Computed values

Within r2SCAN meta-GGA, Ca2LaCu2GaO7 (P1) is found to have a ΔE_f of -2.35 eV atom⁻¹. Within r2SCAN+U, Na4Cu3FeO8 (P-1) is found to have a ΔE_f of -1.27 eV atom⁻¹. Within r2SCAN meta-GGA, Ba6Ti2Nb10Si8O51 (P1) is found to have a ΔE_f of -3.13 eV atom⁻¹. A random substitutional alloy of RuSi0.233Al0.767 (Pm-3m) was studied in r2SCAN meta-GGA, where its ΔE_f equals -0.75 eV atom⁻¹. Within GGA-PBEsol, Mn4Pt2CuAg (C222) is found to have a ΔE_f of -0.11 eV atom⁻¹. Within r2SCAN+rVV10, o-P2O5 is found to have a ΔE_f of -2.15 eV atom⁻¹. In experiments on P2O5 (Fdd2), the formation enthalpy is -3096 kJ/mol for P4O10 (orthorhombic, 298 K). Within r2SCAN meta-GGA, NaAg3Ta4O12 (R3c) is found to have a ΔE_f of -2.40 eV atom⁻¹. Within r2SCAN+rVV10, CdSn2I6 (R-3) is found to have a ΔE_f of -0.58 eV atom⁻¹. Within r2SCAN meta-GGA, Au5Ga2Al2 (P-1) is found to have a ΔE_f of -0.23 eV atom⁻¹. Tb3Al (Pm-3m) was studied in r2SCAN meta-GGA, where its ΔE_f equals -0.24 eV atom⁻¹. Within WC, MgCdO2 (R-3m) (remark: doubtful: it includes the strain energy of another functional's geometry) is found to have a ΔE_f of -1.87 eV atom⁻¹. TiPt9In2 (P4/mmm) was studied in r2SCAN meta-GGA, where its ΔE_f equals -0.63 eV atom⁻¹. Within r2SCAN meta-GGA, Na12Li3Nb4O16 (I-43m) is found to have a ΔE_f of -2.08 eV atom⁻¹. Tl2NiGeO5 (P21) was studied in r2SCAN+U, where its ΔE_f equals -1.28 eV atom⁻¹. Within vdW-DF3-opt2, Rb2YSbSe2S2 (R-3m) is found to have a ΔE_f of -1.34 eV atom⁻¹. Within r2SCAN+rVV10, Pt3S4 (Fmmm) is found to have a ΔE_f of -0.17 eV atom⁻¹.